First-principles data

At the HSE06, intrinsic part, bands filled at 300 K level, Ca$_3$SbBO$_3$ (P6$_3$/mmc, hexagonal) shows a HSE06 SHC of 1 ħ/e S/cm and a HSE06 intrinsic SHC for a spin current polarized along its flow direction of 1 ħ/e S/cm.
At the HSE06, intrinsic part, bands filled at 300 K level, HfGeTe (P4/nmm, tetragonal) shows a HSE06 SHC of -298 ħ/e S/cm and a HSE06 intrinsic SHC for a spin current polarized along its flow direction of 58 ħ/e S/cm.